Computed values

r²SCAN+rVV10 gives Sc₂Te₃ in P2₁/m, no. 11 (temperature: 600 K) a cutoff frequency for 50% of the phonon heat transport of 35 cm⁻¹ and a cutoff frequency for 90% of the phonon heat transport of 86 cm⁻¹.
vdW-DF-cx predicts that C₇H₉N in Fdd2, no. 43 (remark: doubtful: it includes the strain energy of another functional's geometry) has a heat of formation of 0.00 eV/atom.
r²SCAN and r²SCAN+rVV10 gives C₆H₆CaCl₂N₂O in Pc, no. 7 (remark: signs depend on the cell's orientation) a r33 of -1.35 pm/V, a r62 of -0.61 pm/V, a r31 of 0.30 pm/V, a r53 of 0.29 pm/V, a r42 of 0.13 pm/V and a r51 of -0.11 pm/V.
r2SCAN predicts that TiMoAs₄ in Cm, no. 8 has an elastic stiffness C11 of 315 GPa, an elastic stiffness C12 of 54.6 GPa, an elastic stiffness C13 of 58.5 GPa, an elastic stiffness C22 of 224 GPa, an elastic stiffness C23 of 73.7 GPa and an elastic stiffness C33 of 243 GPa.
r2SCAN predicts that CrRuAs in Pnma, no. 62 has a net spin moment of 0.00 μB per atom.
r²SCAN+U gives CrTiF₅ in C2/m, no. 12 a density of states effective mass for electrons of 17 m₀, an effective density of states for electrons at T = 300 K of 1.7e+21 cm⁻³, an energy of the next same-spin conduction band above the lowest conduction band of 0.01 eV, a valence band DOS mass of 36 m₀, a valence band effective density of states Nv at 300 K of 5.3e+21 cm⁻³ and an energy separation to the next valence band of the same spin of 0.56 eV.
r2SCAN gives a neutral Cu vacancy in FePtCu in Imm2 (27-atom cell) an average outward breathing displacement of the defect's nearest neighbours of -0.025 Å and a largest host-atom relaxation distance of 0.062 Å.
r2SCAN gives MnPt5Cu4 in Pmma a volume of 13.7 Å3/atom.
r2SCAN gives CaEuAu2Ge2 in Imm2 a heat of formation of -0.79 eV/atom.
r2SCAN predicts that MgIr₂Al₂ in P4/mbm, no. 127 has a mean Bader effective charge QB of Mg of 1.57 e, a mean Bader effective charge QB of Ir of -2.88 e and a mean Bader effective charge QB of Al of 2.09 e.
full matrix elements in PBEsol, on HSE06's bands predicts that Ge₂S₃ in Pnma, no. 62 has a full-matrix-element hole mobility of 39 cm2/V·s.
r²SCAN+U gives Li2Mo(PO4)2 in Cc a heat of formation of -2.44 eV/atom.
r2SCAN gives Ca5Ge2As in I4/mcm a number of electrons outside the atoms per formula unit of 0.38.
mBEEF gives Zr₂MnZn in P4/mmm, no. 123 (at 5 GPa) a volume of 16.5 Å3/atom.
r2SCAN predicts that Nb₂Fe₃Ru in P6₃/mmc, no. 194 has an incompressibility of 188 GPa.
r²SCAN with HSE06 band edges gives a chlorine-for-oxygen substitution (Cl_O) in orthorhombic AgAlO₂ (Wyckoff position 4a at (0.12, 0.17, 0.44), chemical potentials set by the host's decomposition phases) a formation energy ΔEf with the Fermi level at the center of the bandgap of 2.52 eV.
r²SCAN+rVV10 gives C₉H₁₄CdN₃NaO₁₀ in P1̄, no. 2 an average electron effective mass of 13.00 m₀.
r2SCAN predicts that the (2-21) surface of Sc7Ti4N12 in P-1 has a surface energy γ of 1.32 J m-2.
r²SCAN+rVV10 predicts that BiTeSe₄ in P2/m, no. 10 has a layer thickness d (between outermost atomic centres) of 3.43 Å, a layer-to-layer distance in the crystal of 6.13 Å and a closest atomic contact between neighboring layers of 3.43 Å.
CAM-B3LYP+SOC gives Pb5SSe2Te2 in I4mm a calculated lowest direct bandgap of 2.605 eV.
r2SCAN predicts that Zn₂GaAl₂ in C2/m, no. 12 has an electric field gradient Vzz at Zn of -3.19 ×10²¹ V/m², a zinc electric field gradient (EFG) asymmetry parameter of 0.19, a size of the Zn NMR quadrupolar coupling CQ of 9.40 MHz, a Zn NQR frequency ν_NQR (highest line) of 2.80 MHz, an electric field gradient Vzz at Ga of -6.11 ×10²¹ V/m² and a gallium electric field gradient (EFG) asymmetry parameter of 0.94.
r2SCAN predicts that RbGd(SO4)2·H2O in P21/c has an E_above_hull of 0.0 meV atom⁻¹, a cohesion energy of 4.74 eV/atom and a crystallographic density Dx of 3.84 g/cc.
r2SCAN gives SrNiPtGe₂ in I4̄m2, no. 119 a reflection dip wavelength λ_dip of 600 nm and a reflectivity at the bottom of the spectral dip of 36 %.
r2SCAN gives WMoNi₄ in Pmmm, no. 47 a plasma frequency of 5.16 eV, a r.m.s. Fermi speed of 4.37 ×10⁵ m/s, an electrical resistivity times electron MFP of 9.02 ×10⁻¹⁶ Ω m², a minimum unscreened plasma frequency of 3.67 eV, a maximum plasma energy ħω_p of 6.72 eV and a product of bulk resistivity and mean free path (ρ0λ) along the optimal axis of 5.89 ×10⁻¹⁶ Ω m².
r²SCAN+rVV10 gives LaTeCl in P4/nmm, no. 129 a shear modulus μ of 31.1 GPa, a Young's modulus of 80.1 GPa, a Poisson's ratio ν of 0.29, a crystallographic density Dx of 5.89 g/cc, a bulk modulus B of 62.5 GPa and a universal elastic anisotropy (AU) of 0.24.
HSE06 gives KNaCeCl₆ in P3̄1c, no. 163 a calculated Eg of 3.31 eV.
r2SCAN gives KSr(CO₃)F in P6̄m2, no. 187 an E_above_hull of 8 meV atom⁻¹, a cohesion energy of 5.41 eV/atom and a crystallographic density Dx of 3.04 g/cc.
r2SCAN gives ZrIrPdIn in F4̄3m, no. 216 a volume of 17.5 Å3/atom.
HSE06 predicts that CaLaAl₄ in F4̄3m, no. 216 has a calculated Eg of 0.00 eV.
r²SCAN+rVV10 with HSE06 band edges predicts that a nitrogen-for-tellurium substitution (N_Te) in HgZn₂Te₃ in Cc, no. 9 (Wyck. 4a, frac. coords. 0.13 0.26 0.87, most defect-favoring growth limit) has a formation energy ΔEf with the Fermi level at the center of the bandgap of 2.87 eV.
r2SCAN gives chalcopyrite CuFeS₂ (temperature: 300 K) a cutoff frequency for 50% of the phonon heat transport of 37 cm⁻¹ and a cutoff frequency for 90% of the phonon heat transport of 65 cm⁻¹.
r²SCAN+SOC gives electrons in Li3SbO4 in P2/c a Seebeck coefficient α for a doping density of 1e+18/cm³ at 300 K of -424 uV/K, a Seebeck coefficient α for a doping density of 1e+19/cm³ at 300 K of -232 uV/K and a Seebeck coefficient α for a doping density of 1e+20/cm³ at 300 K of -80 uV/K.